First-principles data

Within DFT (PBEsol), Co1 Cu2 Mo1 (space group Cmcm) is found to have a density of 9.722 g/cm^3, a mean nearest-neighbour distance of 2.403 Å, a cell length a of 4.811 Å, a unit-cell parameter b of 9.566 Å, a lattice constant c of 4.186 Å and a mean Cu-site bond distance (CN = 12) of 2.588 Å.

Within r2SCAN meta-GGA, Al2 Ba1 Li2 N2 O2 (space group P4_2/m) is found to have a density of 4.13 g/cm^3 and a cohesion energy of 5.04 eV/atom.

Within r2SCAN meta-GGA, Co2 Cu2 Ni5 (space group C2/m) is found to have a density of states at the Fermi energy of 0.79 per eV per atom.

Sr2Mn2O5 (space group Pbam) was studied in r2SCAN+U, where its ΔHf equals -2.61 eV/atom.

A substitutional nickel impurity at the copper site (Ni_Cu) in Al1 Cu2 In1 Se4 (space group I-4) (crystallographic site 2a located at 0, 0, 0) was studied in DD-RSH-CAM (remark: further charges may be stable), where its (+/0) level relative to the valence band maximum equals 1.80 eV and its (+/0) level's depth below the conduction band minimum equals 0.23 eV.

Cu3 La2 Si3 (space group Amm2) was studied in r2SCAN meta-GGA, where its shortest Cu–Si distance equals 2.37 Å, its shortest Si–Si distance equals 2.43 Å, its shortest La–Cu distance equals 3.15 Å and its shortest La–Si distance equals 3.16 Å.

Within r2SCAN meta-GGA, a TiSi contact to Si (001), with segregated In is found to have an energy per unit interface area of 1.57 J/m².

Within r2SCAN+rVV10, wurtzite-derived Zn2PN3 is found to have a bulk modulus K of 200 GPa.

Within r2SCAN with HSE06 band edges, a substitutional iron impurity at the antimony site (Fe_Sb) in orthorhombic Sb2O3 (space group Pccn) (remark: further charges may be stable) is found to have a number of unpaired electrons per defect of charge +1 of 4, a number of unpaired electrons per defect of charge -1 of 4 and a number of unpaired electrons per defect of charge -2 of 3.

Within r2SCAN+rVV10, a random alloy of Cd0.875Mg0.125GeAs2 (space group I-42d) is found to have a mixing enthalpy ΔH_mix of -0.1 meV per atom, a ΔH_mix/[x(1 − x)] of -0.005 eV per shared site, a density of 5.41 g/cm^3 and a departure of the cell volume from Vegard's law (positive if larger) of 0.0 %.

Au3 Ca2 Pd1 (space group Pmm2) was studied in r2SCAN meta-GGA, where its average net Bader charge per Ca atom equals 1.46 e, its average net Bader charge per Pd atom equals -0.65 e and its average net Bader charge per Au atom equals -0.75 e.

Within r2SCAN meta-GGA, Ge2 N10 Sc3 Ti4 (space group P-3m1) is found to have a phonon-limited resistivity at 300 K along the most conductive direction (r2SCAN, with any spin-orbit correction) of 71.61 micro-ohm cm.

Within r2SCAN meta-GGA, Mn1 Mo4 Ta5 (space group P4/mmm) is found to have a plasma energy ħω_p along a of 7.1 eV and a c-axis plasma frequency of 5.9 eV.

Within r2SCAN meta-GGA, SrRh2Si2 (space group Fddd) is found to have a bulk modulus K of 111 GPa.

Within r2SCAN meta-GGA, zircon-type ScAsO4 (for T = 600 K) is found to have a lattice contribution to the thermal conductivity parallel to a of 4.7 W/m·K, a lattice contribution to the b-axis thermal conductivity of 4.7 W/m·K and a c-axis lattice thermal conductivity of 5.8 W/m·K.

Ca1 In1 (space group Pm-3m) was studied in r2SCAN meta-GGA, where its Fermi velocity vF (rms) equals 1.02 ×10⁶ m/s, its ħω_ln equals 6.3 meV, its ħω̄_2 equals 9.9 meV, its electron-phonon coupling constant λ times mean square phonon energy equals 55 meV², its λ-weighted median phonon energy equals 5.5 meV and its maximum phonon energy equals 24 meV.

Within r2SCAN meta-GGA, N1 O2 Sr1 Ta1 (space group Pc) is found to have a convex hull distance ΔE_hull of 0.0 meV per atom, a cohesion energy of 6.72 eV/atom, a density of 7.93 g/cm^3 and a SOC-corrected formation energy of -2.673 eV/atom.

Within r2SCAN+rVV10, Rb2 S1 Se2 Tl2 (space group C2/m) is found to have a Rb 4p electron count per atom (filled states) of 6.0, a rubidium 4p band centre (filled states only, valence band top at zero) of -11.28 eV, a Tl 6s electron count per atom (filled states) of 1.6, a thallium 6s band centre (filled states only, valence band top at zero) of -5.39 eV, a Tl 6p electron count per atom (filled states) of 1.3 and a Se 4p electron count per atom (filled states) of 4.7.

CsReH2Cl8 (space group P-1) was studied in r2SCAN+rVV10 shifted to the HSE06 gap, where its theoretical blueshift of the absorption onset from the bandgap equals 0.01 eV, its direct absorption edge (α = 10 μm⁻¹) equals 1.29 eV, its α_direct at λ = 589 nm equals 0.29 per μm and its photovoltaic efficiency limit of a 0.5 μm film from direct optical transitions equals 17.0 %.

B1 Ta1 (space group Cmcm) was studied in r2SCAN meta-GGA, where its average linear thermal expansion coefficient at 300 K equals 4.9 10⁻⁶/K, its linear thermal expansivity α averaged over the range 300–1000 K equals 6.0 10⁻⁶/K, its mean linear CTE at 300 K (full QHA) equals 5.0 10⁻⁶/K, its Grüneisen parameter γ at 300 K equals 1.56, its isochoric temperature derivative of pressure at 300 K equals 4.3 MPa/K and its zero-point volume expansion equals 0.52 % of volume.

AlGa3S4Te2 (space group Cm) was studied in HSE06 hybrid DFT, where its harmonic average of the effective mass of holes over crystal directions equals 1.666 m₀ and its ΔE_mix vs. I41md Ga2S2Te and I41md Al2S2Te equals 0.253 meV per atom.

Within an optimally tuned hybrid (PBE-based), zinc-blende BeO is found to have a theoretical difference between the minimum direct gap and the fundamental gap with the optimally tuned hybrid functional of 0.85 eV, a tuned fraction of short-range exact exchange of 36.6 % and a Wannier function spread (tuning orbital) of 0.81 Å².

Li3PTe4 (space group I-43m) was studied in DFT (PBEsol), where its theoretical bandgap energy equals 0.00 eV.

Within r2SCAN meta-GGA, SrPdF6 (space group R-3) is found to have a ΔHf of -2.54 eV/atom.

Within r2SCAN+SOC, electrons in RhTaO4 (space group I41md) (remark: The undoped crystal's own electrons and holes change the coefficient by 10 μV/K or more up to 10¹⁸ per cm³ at 900 K, and the second set's often at heavier doping and lower temperature too. Those values hang on the gap, and on giving electrons and holes the same relaxation time. r2SCAN usually makes a gap too narrow. HSE06 gives these bands a gap of 2.72 eV) is found to have a S at carrier concentration 1e+18 cm⁻³ and T = 300 K of -656 μV/K, a S at carrier concentration 1e+19 cm⁻³ and T = 300 K of -458 μV/K, a S at carrier concentration 1e+20 cm⁻³ and T = 300 K of -263 μV/K and a S at carrier concentration 1e+21 cm⁻³ and T = 300 K of -97 μV/K.

Al3 Co1 Hf3 Ni2 (space group P-62m) was studied in r2SCAN meta-GGA, where its unscreened free-electron (Drude) plasma energy equals 3.41 eV, its minimum unscreened ħω_p over polarizations equals 2.00 eV, its energy of the lowest plasmon mode equals 16.96 eV, its solar absorptance at zero transmittance equals 44 %, its T_lum (film thickness 10 nm) equals 16 % and its width of the photon-energy range with hyperbolic dispersion equals 0.00 eV.

Ge3 S2 Se3 Sn2 (space group R3m) (-2.25% uniaxial strain parallel to [0001]) was studied in r2SCAN meta-GGA, where its cell length a equals 3.971 Å, its lattice constant c equals 53.27 Å, its density equals 5.180 g/cm^3, its mean nearest-neighbour distance equals 2.670 Å, its minimum first-shell distance around Sn equals 2.692 Å and its longest Sn bond length in the first coordination shell equals 3.324 Å.

Electrons in Ge1 In4 S3 (space group I4/mmm) was studied in HSE06+SOC, where its S at carrier concentration 1e+18 cm⁻³ and T = 600 K equals -5 μV/K, its S at carrier concentration 1e+19 cm⁻³ and T = 600 K equals -5 μV/K, its S at carrier concentration 1e+20 cm⁻³ and T = 600 K equals -5 μV/K and its S at carrier concentration 1e+21 cm⁻³ and T = 600 K equals -3 μV/K.

Br1 O2 Sb1 Sr1 (space group P2_1/m) was studied in r2SCAN meta-GGA, where its harmonic average of the effective mass of holes over crystal directions equals 1.066 m₀.

Ge2 Rh5 Sc2 Zr1 (space group P4/mbm) was studied in r2SCAN meta-GGA, where its Ge 4s electron count per atom (filled states) equals 1.4, its band center ε_4s − EF of occupied Ge states equals -9.98 eV, its Ge 4p electron count per atom (filled states) equals 2.8 and its band center ε_4p − EF of occupied Ge states equals -4.52 eV.

Within r2SCAN+rVV10 shifted to the HSE06 gap, C12H28O4P2PtS4 (space group P-1) is found to have a direct absorption edge (α = 1 μm⁻¹) of 3.85 eV, a theoretical blueshift of the absorption onset from the bandgap of 0.11 eV, a direct absorption edge (α = 10 μm⁻¹) of 4.85 eV, an α_direct at λ = 589 nm of 0.00 per μm and a photovoltaic efficiency limit of a 0.5 μm film from direct optical transitions of 0.1 %.

Ce1 Li3 Te6 Y2 (space group C2/m) was studied in r2SCAN+rVV10 shifted to the HSE06 gap, where its RI (long-wavelength limit) equals 2.52, its ε_inf equals 6.33, its refractive index at 589 nm equals 2.68, its zero-frequency electronic birefringence Δn(0) equals 0.083, its birefringence value (Δn) at λ = 589 nm equals 0.116 and its direct absorption edge (α = 1 μm⁻¹) equals 3.33 eV.